Simulation summary

| formula | space group | method | remark | total magnetic moment per formula unit [μB] |
|---|---|---|---|---|
| AsF3 | Pnma | PBE+D3 | - | 0.00 |
| perovskite GdVO3 | - | r2SCAN+U | - | 5.0 |
| orthorhombic TaV3Au8 | Immm | HISS | another spin order may be lower | 7.02 |
| tetragonal SrMo2O7 | P4/mbm | r²SCAN | - | 0.00 |